DFT results

BiRuS (P2_1/c)
functional: r²SCAN
electronic permittivity: 25.4
ionic permittivity: 10.7
refractive index: 5.04
birefringence: 0.470
reflectance below the gap: 0.447
electronic polarisability: 12.6 Å³ per formula unit

BaCaZr2O6 (Imm2)
functional: r²SCAN
remark: has imaginary modes
electronic permittivity: 4.39
refractive index: 2.09
birefringence: 0.002
reflectance below the gap: 0.125
electronic polarisability: 17.7 Å³ per formula unit
highest polar longitudinal frequency: 787 cm-1

La3BO3N2 (Pnma)
functional: r²SCAN
electronic permittivity: 5.21
ionic permittivity: 19.5
refractive index: 2.28
birefringence: 0.090
reflectance below the gap: 0.153
electronic polarisability: 18.1 Å³ per formula unit

BaLaAuTe2Se (Cmcm)
functional: r2SCAN and r2SCAN+rVV10
remark: has imaginary modes
electronic permittivity: 8.31
refractive index: 2.88
birefringence: 0.092
reflectance below the gap: 0.235
electronic polarisability: 31.9 Å³ per formula unit
highest polar longitudinal frequency: 179 cm-1

MgHgSeS (R3m)
functional: HSE
electronic permittivity: 6.03
refractive index: 2.46
birefringence: 0.131
reflectance below the gap: 0.177
electronic polarisability: 15.3 Å³ per formula unit

MnBr2 (P-3m1)
functional: HSE
electronic permittivity: 3.68
refractive index: 1.92
birefringence: 0.154
reflectance below the gap: 0.099
electronic polarisability: 9.07 Å³ per formula unit

Li2NiH5 (Cmcm)
functional: r2SCAN shifted to the HSE06 gap
electronic permittivity: 22.7
birefringence at long wavelengths: 5.756
birefringence at 589 nm: 1.102
onset of direct absorption at 1 per μm: 1.45 eV
computed onset above band gap: 0.15 eV

Co2V2O7 (C2/m)
functional: r2SCAN+U and HSE06
electronic permittivity: 4.95
ionic permittivity: 52.1
refractive index: 2.22
birefringence: 0.065
reflectance below the gap: 0.144
electronic polarisability: 17.9 Å³ per formula unit

Sm3MnGaS7 (P6_3)
functional: r2SCAN and HSE06
electronic permittivity: 6.50
ionic permittivity: 9.86
refractive index: 2.55
birefringence: 0.042
reflectance below the gap: 0.191
electronic polarisability: 40.1 Å³ per formula unit

SrInAlF6 (P312)
functional: HSE
electronic permittivity: 2.24
refractive index: 1.50
birefringence: 0.017
reflectance below the gap: 0.040
electronic polarisability: 11.1 Å³ per formula unit

Er2Co(SO4)2(TeO3)2 (P-1)
functional: r2SCAN+U and HSE06
electronic permittivity: 3.19
ionic permittivity: 5.43
refractive index: 1.79
birefringence: 0.100
reflectance below the gap: 0.080
electronic polarisability: 28.3 Å³ per formula unit

K3NaSn3Se8 (P4/nbm)
functional: r2SCAN and r2SCAN+rVV10
electronic permittivity: 5.22
ionic permittivity: 3.32
refractive index: 2.28
birefringence: 0.193
reflectance below the gap: 0.153
electronic polarisability: 62.8 Å³ per formula unit